When HfTaOs₆B (space group P4/mmm) is calculated with r2SCAN, the net moment per formula unit is 0.00 μB.
When ScZrN₂ (space group R-3m) is calculated with r2SCAN+rVV10, the net moment per formula unit is 0.00 μB.
When In₃CrNi₂O₆ (space group C2/m) is calculated with r2SCAN (remark: another spin order may be lower), the net moment per formula unit is 5.07 μB.
When Fe3AlB6O15 (space group R3) is calculated with PBE+U (remark: another spin order may be lower), the net moment per formula unit is 5.0 μB.
When CoPtAgAl (space group P4mm) is calculated with vdW-DF-C09 (remark: another spin order may be lower), the net moment per formula unit is 1.16 μB.
When Ni2SiTe4 (space group P-3m1) is calculated with r2SCAN+rVV10, the net moment per formula unit is 0.00 μB.
We ran r2SCAN+rVV10 on Tl₃PbCl₅ (space group P4₁) and found that its net moment per formula unit is 0.00 μB.
We ran r2SCAN+U on MgV₄O₅ (space group I4/m) and found that its net moment per formula unit is 0.00 μB.
When CuZnO₂ (space group Pmc2₁) is calculated with PBE (remark: another spin order may be lower), the net moment per formula unit is 0.95 μB.
When Ni₇SbAs₂ (space group P6₃cm) is calculated with r2SCAN+rVV10, the net moment per formula unit is 0.00 μB.
We ran r2SCAN+rVV10 on CuSi2P3 (space group Imm2) and found that its net moment per formula unit is 0.00 μB.
When Cd(VO)₂(PO₄)₂ (space group P2₁/c) is calculated with r2SCAN+U (remark: the magnetic order is undecided), the net moment per formula unit is 2.00 μB.
We ran r2SCAN on Co2Ni5Pt4 (space group C2/m) and found that its net moment per formula unit is 9.48 μB.
We ran r2SCAN+U on Li2CuVO4 (space group Pna21) and found that its net moment per formula unit is 0.00 μB.
When Na₅Tl₃Fe₂O₁₀ (space group C2/m) is calculated with r2SCAN+U (remark: the magnetic order is undecided), the net moment per formula unit is 10.0 μB.
When BaMn2Fe4O11 (space group P63/mmc) is calculated with r2SCAN+U, the net moment per formula unit is 4.00 μB.
When Y₃WN₅ (space group P4/nmm) is calculated with r2SCAN, the net moment per formula unit is 0.00 μB.
We ran r2SCAN+rVV10 on GeB₂Se₅ (space group C2) and found that its net moment per formula unit is 0.00 μB.
We ran r2SCAN+U on Lu16Cu15MoO48 (space group P-1) and found that its net moment per formula unit is 1.00 μB.
We ran r2SCAN on Na₂MnIr₂S₆ (space group C2/m) and found that its net moment per formula unit is 0.00 μB.
We ran r2SCAN on GdAu3O6 (space group P-3m1) (remark: the magnetic order is undecided) and found that its net moment per formula unit is 7.0 μB.
When Tb₂CuAl (space group P4/mmm) is calculated with r2SCAN (remark: 4f moments left out), the net moment per formula unit is 0.00 μB.
We ran HSE06 on MnNi2InN (space group P4/mmm) (remark: other calculations of this phase find no net moment) and found that its net moment per formula unit is 3.28 μB.
When Cs₃Au₃SbAs (space group R-3m) is calculated with r2SCAN+rVV10, the net moment per formula unit is 0.00 μB.